First-principles data

[DFT (r2SCAN)] Ti5NbNi4 in P4/mmm, #123: spectral width of the hyperbolic regime = 0.00 eV, ⟨ε_2^inter⟩ (800–2500 nm) = 51
[DFT (r2SCAN)] Mg3Cu4 in I4/mmm: spectral width of the hyperbolic regime = 0.00 eV, ⟨ε_2^inter⟩ (800–2500 nm) = 24
[r2SCAN+rVV10] Sr2Pt in C2/m, #12: spectral width of the hyperbolic regime = 0.00 eV, ⟨ε_2^inter⟩ (800–2500 nm) = 24
[DFT (r2SCAN)] Li2RhH4 in I4/mmm, #139: spectral width of the hyperbolic regime = 1.27 eV, ⟨ε_2^inter⟩ (800–2500 nm) = 0.16
[DFT (r2SCAN)] MgCu6Zn6 in Immm: spectral width of the hyperbolic regime = 0.00 eV, ⟨ε_2^inter⟩ (800–2500 nm) = 42
[DFT (r2SCAN)] La2MgSn8 in P4/mmm: spectral width of the hyperbolic regime = 0.00 eV, ⟨ε_2^inter⟩ (800–2500 nm) = 56
[DFT (r2SCAN)] boron carbide (B13C2): spectral width of the hyperbolic regime = 0.05 eV, ⟨ε_2^inter⟩ (800–2500 nm) = 8.2
[DFT (r2SCAN)] Sr2CuAu3Al4 in P-4m2: spectral width of the hyperbolic regime = 0.00 eV, ⟨ε_2^inter⟩ (800–2500 nm) = 41
[DFT (r2SCAN)] Nb6RhC4 in Cmcm, #63: spectral width of the hyperbolic regime = 0.00 eV, ⟨ε_2^inter⟩ (800–2500 nm) = 50
[DFT (r2SCAN)] Mg2IrSn2 in C2/m, #12: spectral width of the hyperbolic regime = 0.00 eV, ⟨ε_2^inter⟩ (800–2500 nm) = 35
[DFT (r2SCAN)] BaMg2Ag2 in I4/mmm, #139: spectral width of the hyperbolic regime = 0.00 eV, ⟨ε_2^inter⟩ (800–2500 nm) = 43
[DFT (r2SCAN)] Ca2IrPt3Sn4 in P-4m2, #115: spectral width of the hyperbolic regime = 0.00 eV, ⟨ε_2^inter⟩ (800–2500 nm) = 36
[DFT (r2SCAN)] Sc5Mg2Ir2In in P4/mbm: spectral width of the hyperbolic regime = 0.00 eV, ⟨ε_2^inter⟩ (800–2500 nm) = 36
[DFT (r2SCAN)] La2Zn5In3 in Ibam: spectral width of the hyperbolic regime = 0.00 eV, ⟨ε_2^inter⟩ (800–2500 nm) = 27
[DFT (r2SCAN)] RhZnSn in P4/nmm, #129: spectral width of the hyperbolic regime = 0.00 eV, ⟨ε_2^inter⟩ (800–2500 nm) = 28
[DFT (r2SCAN)] BaMg10Zn2 in Fmmm, #69: spectral width of the hyperbolic regime = 0.00 eV, ⟨ε_2^inter⟩ (800–2500 nm) = 65